Calculated properties

P2 Pt1 Se3 Y6 (space group C2/m)
functional: DFT (r2SCAN)
atomic volume: 24 Å³ per atom

Ca₄BiPO (space group I4/mmm), random alloy
functional: hybrid DFT (HSE06)
calculated energy band gap: 1.6 eV

B1 Ni2 Pd6 (space group Pmmm), double counting: fixed, bands: pbesol, kelvin: 600
functional: PBEsol+DMFT at 600 K with a fixed double counting
DMFT magnetic-ion character of the band-edge states (lesser of the two edge values, 0 if there is no gap or a broad band defines it): 0.00 %

Fe1 Mn1 Te2 (space group P-4m2)
functional: r2SCAN+rVV10
remark: has imaginary modes; without LO-TO splitting
maximum zone-center phonon frequency (no LO-TO splitting): 245 cm^-1

ScAgAl (space group P-6m2)
functional: hybrid DFT (HSE06)
remark: without LO-TO splitting
maximum zone-center phonon frequency (no LO-TO splitting): 297 cm^-1

P-4m2 HgCdTe2(100) [zincblende (110)] on I4/m Ba2CaWO6(112)
functional: r2SCAN+rVV10
work of interfacial separation: 0.702 J/m2
shortest nearest-neighbour distance across the interface: 2.16 Å
interface dipole potential step ΔV: 0.843 eV

Au4 Mg1 (space group I4/m)
functional: DFT (r2SCAN)
ε2^inter(3 eV): 7.0
ε2^inter(5 eV): 4.1

antifluorite beryllium carbide, H at an interstitial site
functional: r2SCAN with HSE06 band edges
(-/+) defect level above the top of the valence band: 1.51 eV
(-/+) defect level below the bottom of the conduction band: 0.40 eV